First-principles data

| Crystal | Symmetry | Theory | Result |
|---|---|---|---|
| Sc3AuO6 | P-1 | r2SCAN | conventional cell volume (Z = 1) 114.6 Å³ |
| YCrO3 | Pnma | r2SCAN | unit-cell volume 218.2 Å³; number of atoms in the cell 20 |
| YCu4Ga | Cmmm | PET-OMAD-S (machine-learned potential) | unit cell volume 176.4 Å³; number of formula units Z 2; volume per atom 14.70 Å³ |
| LiAg2Sb | Fm-3m | PBE | unit cell volume (Z = 4) 310.2 Å³ |
| Li2Ca(CO3)2·2H2O | P21/c | r²SCAN+rVV10 | cell volume V (Z = 2) 312.1 Å³ |
| Lu6TeS12 | R-3 | HSE06 | conventional cell volume (hexagonal axes) 1298 Å³; number of formula units Z 3 |
| Ta3WNi4 | P4/mmm | r2SCAN | volume of the unit cell (Z = 1) 111.5 Å³; volume per atom 13.94 Å³ |
| CsLuO2 | P21/m | r2SCAN | unit cell volume (Z = 8) 658.2 Å³; volume per atom 20.57 Å³ |
| Ti6W3CoNi2 | Cmmm | PET-OMat-S (machine-learned potential) | cell volume V 355.1 Å³; number of atoms in the cell 24; volume per atom 14.80 Å³ |
| Li3AlGeSe5 | Pna21 | r2SCAN | unit-cell volume 945.2 Å³; number of formula units Z 4; volume per atom 23.63 Å³ |
| Sn3GeO8 | Cmmm | MACE-MPA-0 (machine-learned potential) | unit cell volume 283.5 Å³; number of formula units Z 2 |
| CsYBiH | P3m1 | HSE06 | volume of the unit cell (4 atoms) 155.7 Å³ |
| B2 ScPt | Pm-3m | PBE | unit cell volume (2 atoms) 36.07 Å³; volume per atom 18.04 Å³ |
| Zr7N9 | P-31m | r2SCAN | unit cell volume 216.0 Å³; number of formula units Z 1; volume per atom 13.50 Å³ |
| FeCo7 | Fm-3m | r2SCAN | unit cell volume 349.9 Å³; number of atoms in the cell 32; volume per atom 10.93 Å³ |
| Pr2AuO4 | I4/mmm | PBEsol | cell volume V 196.9 Å³; number of formula units Z 2 |